Simulation summary

When gadolinium on a lattice site in silicon is calculated with r²SCAN with HSE06 band edges, the zero-phonon transition energy for hole capture by the q = -1 defect is 0.81 eV, the reorganization energy for hole capture by the q = -1 defect is 0.23 eV, the average phonon energy for hole capture in charge state -1 is 25 meV, the Huang–Rhys factor (lower bound) for hole capture in the -1 charge state is 9.0 and the emission maximum assuming radiative hole capture by a center of charge -1 is 0.59 eV.